DFT results

DFT (PBEsol) predicts that TaNbC2 (tantalum niobium carbide) in R-3m has a unit cell volume (hexagonal axes) of 131.8 Å³, a number of formula units Z of 3 and a volume per atom of 10.98 Å³.